orthorhombic Sr-Ag compound SrAg2 [Imma, orthorhombic] | OFR2 | formation energy: -0.27 eV/atom
monoclinic Be2InSi2N5 [P2_1, monoclinic] | DFT-r2SCAN | formation energy: -1.07 eV/atom
triclinic Co-Ga compound Co4Ga [P-1, triclinic] | DFT-r2SCAN | formation energy: -0.02 eV/atom
orthorhombic BaSrCuGeSi2 [Fmmm, orthorhombic] | DFT-r2SCAN | formation energy: -0.54 eV/atom
orthorhombic La-Zn-Sn compound La4ZnSn8 [Pmm2, orthorhombic] | DFT-r2SCAN | formation energy: -0.68 eV/atom
LaNiBi2 [P4/nmm] | rMS-RPBEl | formation energy: -0.60 eV/atom
rhombohedral cesium silver plutonium oxide Cs2AgPu3O12 [R-3m, rhombohedral] | DFT-r2SCAN | formation energy: -2.20 eV/atom
La2Ni3P4 [P-4m2] | DFT-PBEsol | formation energy: -1.10 eV/atom